Simulation summary

At the G0W0 from r2SCAN level, C1 F1 O3 Tl3 (P6₃/m) shows a calculated Eg (G0W0) of 4.39 eV.